Crystal; Space group; Theory; Remark; Result
SnMn4O8; C2/m, #12; r²SCAN+U; -; net moment per formula unit 0.00 μB
Ge2SiO6; Cm, #8; r²SCAN+rVV10; -; total magnetic moment 0.00 μB/formula unit
BaMg5Ga2; Immm; DFT (r2SCAN); -; net moment per formula unit 0.00 μB
In4Ti9C6; P63/mmc, #194; DFT (r2SCAN); -; net magnetic moment 0.00 μB per formula unit
MnNiHgO4; Imma, #74; DFT (PBE); -; net magnetic moment 1.01 μB per formula unit
Al4Ni3Co; Im-3m, #229; revTPSS; -; magnetic moment per formula unit 1.11 μB
cubic K2ReBr6; Fm-3m; HSE06@PBE; not the ground state; magnetic moment 3.00 μB per formula unit
orthorhombic Cr3C2; -; DFT (r2SCAN); -; net moment per formula unit 0.00 μB
CeNiBi; F-43m; PBEsol+SOC; -; net moment 0.80 μB/formula unit
GeIrO4; P-421m, #113; DFT (r2SCAN); -; total spin moment 0.00 μB/formula unit
CoFe3Hf4; P4/mmm, #123; PBEsol+SOC; another spin order may be lower; magnetic moment 0.67 μB/formula unit
Cu2In2SeS3; C2; hybrid DFT (HSE06); -; total magnetization per formula unit 0.00 μB
AuRbB4N4; Pmm2, #25; r²SCAN+rVV10; -; magnetic moment 0.00 μB/formula unit
AlCo; P213, #198; DFT (r2SCAN); -; net magnetic moment 0.00 μB/formula unit
Pt3Co2Fe; C2/m, #12; DFT (PBE); another spin order may be lower; total spin moment per formula unit 7.91 μB
Ba2MnCo3Sb4; C222; PBEsol+SOC; another spin order may be lower; magnetic moment per formula unit 5.30 μB
NiRb2Se2; Immm, #71; DFT (r2SCAN); -; total spin moment 0.00 μB per formula unit
Sn2AuP; R-3m, #166; r²SCAN+rVV10; -; net moment per formula unit 0.00 μB
Mn3Ru; Cmcm; DFT (r2SCAN); -; magnetic moment 3.90 μB/formula unit
Pt6PdSb; Fm-3m, #225; DFT (r2SCAN); -; total spin moment 0.00 μB/formula unit
Mn9O10; C2/m, #12; r²SCAN+U; -; net magnetic moment 4.83 μB per formula unit
Sn4Ni3PbO12; Im-3, #204; DFT (r2SCAN); another spin order may be lower; magnetic moment 6.0 μB per formula unit
Ag2Ni7; P-62m, #189; DFT (r2SCAN); another spin order may be lower; magnetic moment 4.94 μB per formula unit
Co2Rb3O5; P21/m, #11; r²SCAN+U; the magnetic order is undecided; total spin moment 1.0 μB per formula unit